Computed values

compound, space group, theory, unscreened plasma energy of free electrons [eV], least unscreened plasma energy over polarisations [eV], lowest plasmon [eV], sunlight absorbed by an opaque piece [%], daylight through a 10 nm film [%], width of hyperbolic range [eV]
LaCoNiSi2, I-4m2, r2SCAN, 4.55, 4.07, 15.43, 50, 37, 0.00